Computed values

- zinc-blende GaSb (F-43m), Be on Ga's site next to Zn on Ga's site: r²SCAN lowest obtained energy ΔE_min at 6.13 Å defect spacing and charge -2, measured from the closest-pair configuration -0.07 eV
- Rb3TeF8 (I-42m): r²SCAN Rb 4p electron count per atom (filled states) 6.0, occupied Rb 4p band centre relative to the VBM -9.48 eV, Te 5s electron count per atom (filled states) 1.4, occupied Te 5s band centre relative to the VBM -9.50 eV, Te 5p electron count per atom (filled states) 1.3, occupied Te 5p band centre relative to the VBM -6.63 eV
- MnGa (P2₁3): GGA-PBEsol (remark: without LO-TO splitting) highest-frequency Γ mode without LO–TO splitting 297 cm^-1
- Ba₄RhSn (C2/c): r²SCAN ρ 5.29 g/cm3
- Ti₃Ru (Fm-3m): HSE (remark: doubtful) mean density of states in a window of roughly ±0.2 eV centred on EF 0.519 states/eV per atom, spin polarisation in the vicinity of the Fermi level -3.77 %, highest spin moment of any atom 1.375 μB
- CaEuPd₄Tl₂ (P-6m2): r²SCAN EFG Vzz (Ca) -1.46 ×10²¹ V/m², asymmetry parameter of the electric field gradient at Ca 0.00, Ca quadrupolar coupling magnitude 1.44 MHz, frequency of the uppermost Ca NQR line 0.309 MHz, EFG Vzz (Eu) -7.04 ×10²¹ V/m², asymmetry parameter of the electric field gradient at Eu 0.00
- Ba₂CuO₂Br (R-3m): r2SCAN+rVV10 and r2SCAN strongest infrared line wavenumber 302 cm^-1, band strength A of the most intense IR absorption 944 km/mol, total infrared absorption intensity 1861 km/mol, highest polar longitudinal optical phonon frequency 688 cm^-1
- GaHfSbO₆ (P4₂nm): r²SCAN ε_inf 4.16, ε_ion 11.5, refractive index 2.04, birefringence 0.112, reflectance in the transparent region below the gap 0.117, electronic polarizability αe 12.5 Å³ per formula unit